Simulation summary

Pt2FeTi, slab cut parallel to the (100) plane, ~8 Å thick ({110} of the parent tetragonal lattice), outermost Fe replaced by Ru by DFT (PBEsol) → calculated energy band gap 0.00 eV
CdK2P2O7 (C2/c, monoclinic), CB electrons by HSE06 with spin–orbit coupling → maximum power factor divided by relaxation time at 300 K 3.0 ×10¹⁰ W/(m K² s), maximum power factor divided by relaxation time at 600 K 8.3 ×10¹⁰ W/(m K² s), maximum power factor divided by relaxation time at 900 K 14 ×10¹⁰ W/(m K² s)
NbCoRu (P63/mmc) by r2SCAN meta-GGA → formation energy -0.17 eV/atom
scheelite NbLuO4 by r2SCAN meta-GGA → harmonic mean of the directional hole effective masses 2.060 m_0, max. Γ phonon freq. (computed cell) 798.9 cm^-1
Al4Cr (I4/m, tetragonal) by r2SCAN meta-GGA → G 49.8 GPa, elastic modulus 127 GPa, ν 0.27, ρ_calc 3.53 g/cm3, B 92.4 GPa, universal anisotropy index (5G_V/G_R + K_V/K_R − 6) 0.88
GaZnNi2Sc4 (R-3m, rhombohedral) by r2SCAN meta-GGA → G 46.1 GPa, elastic modulus 120 GPa, ν 0.30, ρ_calc 5.25 g/cm3, B 99.9 GPa, universal anisotropy index (5G_V/G_R + K_V/K_R − 6) 0.28
Cmcm Pd3S(110) on P-43m Cu3VSe4(110) by r2SCAN+rVV10 with HSE06 band edges (remark: this method failed a lab check: a barrier's change between two metals on one substrate) → Φ_Bn 0.87 eV, Φ_Bp 0.83 eV
shandite-type Pb2Ni3Se2 by r2SCAN meta-GGA (remark: metallic, and in good metals electrons carry most of the heat) → ratio of bulk to shear moduli (K/G) 2.68, v_l 3.24 km/s, transverse speed of sound 1.62 km/s, mean acoustic wave velocity 1.82 km/s, Debye temp. 203 K, minimum phonon thermal conductivity 0.51 W/(m·K)
ScFrPo2 (P6_3/mmc, hexagonal) by r2SCAN+rVV10 → main component V_zz of the EFG tensor at Po -3.14 ×10²¹ V/m², (V_xx − V_yy)/V_zz at the Po site 0.00
orthorhombic tantalum(V) nitride (001)/tetragonal tin dioxide (100) by r2SCAN+rVV10 → work per unit area to separate the interface into two free surfaces 1.03 J m-2, shortest interatomic distance across the interface 2.08 angstrom, interface dipole potential step ΔV -0.931 eV
Si7Sn (I-42m) by r2SCAN meta-GGA → lowest optical phonon frequency at Γ (imaginary shown as negative) 117.4 cm^-1, mean phonon thermal conductivity κ_ph at a temperature of 300 K 42.51 W/(m·K), in-plane (⊥ c) lattice thermal conductivity at 300 K 44.37 W/(m·K), κ_ph ∥ c at 300 K 38.79 W/(m·K), lattice thermal conductivity (κ_xx + κ_yy + κ_zz)/3 at 300 K with one isotope per element 46.39 W/(m·K)
MgHgO2 (R-3m), interstitial O, in equilibrium with the phases into which the crystal would decompose by r2SCAN with HSE06 band edges → charge-state +1 formation energy (E_F at the VB maximum) 1.97 eV, charge-state 0 formation energy (E_F at the VB maximum) 2.75 eV, charge-state -1 formation energy (E_F at the VB maximum) 5.52 eV, charge-state -2 formation energy (E_F at the VB maximum) 8.05 eV